First-principles data

Mn5Co3B32 [P2/m], dilute Cu solute
functional: r2SCAN meta-GGA
enthalpy of solution of Cu: 1.71 eV
enthalpy of dissolution per Cu atom at saturation: 1.71 eV
ΔV$_{rel}$(Cu): 1.9 Å3

IrFe$_{2}$ [Cmcm, No. 63], Cu at infinite dilution
functional: r2SCAN meta-GGA
enthalpy of solution of Cu: 0.48 eV
enthalpy of dissolution per Cu atom at saturation: 0.48 eV
ΔV$_{rel}$(Cu): -3.2 Å3
ΔH$_{sol}$(saturation) − ΔH$_{sol}$(elemental reference): 0.00 eV